Computed values

[PBEsol] CaLiP (P-6m2): volume of the unit cell (3 atoms) = 57.99 Å³